PBEsol gives BaWS4 in #88 a formation energy of -1.03 eV/atom.

r2SCAN predicts that Zr3SiC in Cmcm has a formation energy of -0.88 eV/atom.